First-principles data

Task: estimate the r²SCAN+rVV10 result for Ca3ScAlSb4 in R3c.
Answer: unit cell volume (hexagonal axes) 6268 Å³ and number of formula units Z 24

Task: estimate the PBEsol result for cesium hexaiodostannate(IV) double perovskite.
Answer: unit cell volume (Z = 4) 1543 Å³ and volume per atom 42.87 Å³

Task: estimate the r²SCAN+rVV10 result for Cs2RbIrBr6 in Fm-3m.
Answer: unit cell volume (Z = 4) 1428 Å³

Task: estimate the optB86b-vdW result for NaInO in C2/m.
Answer: unit cell volume 211.2 Å³ and number of formula units Z 4

Task: estimate the PBE result for Al4C2Si in R3m.
Answer: unit cell volume (hexagonal axes) 296.0 Å³, number of atoms in the cell 21 and volume per atom 14.10 Å³

Q: What does PBE give for potassium bismuthate (KBiO3) in R-3c?
A: The unit cell volume (hexagonal axes, Z = 6) is 461.5 Å³ and the volume per atom is 15.38 Å³.

Q: What does r²SCAN give for Li2AgPS4 in I-42m?
A: The unit cell volume (Z = 2) is 318.3 Å³.

Task: estimate the r²SCAN+rVV10 result for Ti3P2S8 in P-3m1.
Answer: unit cell volume 293.9 Å³ and number of atoms in the cell 13

Q: What does r²SCAN+U give for CoGe(BO3)2 in R-3?
A: The unit cell volume (hexagonal axes, Z = 3) is 262.5 Å³.

Q: What does PBE give for HfZrSi2O8 in I-4m2?
A: The unit cell volume is 266.0 Å³, the number of atoms in the cell is 24 and the volume per atom is 11.08 Å³.

Task: estimate the HSE06 result for YPt2Al in P63/mmc.
Answer: unit cell volume 148.5 Å³, number of formula units Z 2 and volume per atom 18.57 Å³

Task: estimate the r²SCAN result for Bi3TeO7 in C222_1.
Answer: unit cell volume 674.1 Å³ and number of formula units Z 4

Task: estimate the HSE06 result for CuAuGaBO4 in I-4.
Answer: unit cell volume 170.2 Å³ and number of atoms in the cell 16

Q: What does HSE06 give for Nb2RuN in P-6m2?
A: The unit cell volume is 53.18 Å³ and the number of formula units Z is 1.

Q: What does r²SCAN give for Cu6SnGe in P4/mmm?
A: The unit cell volume is 105.6 Å³ and the number of formula units Z is 1.

Q: What does r²SCAN give for NaNbMoB6 in R3m?
A: The unit cell volume (hexagonal axes) is 244.6 Å³, the number of atoms in the cell is 27 and the volume per atom is 9.060 Å³.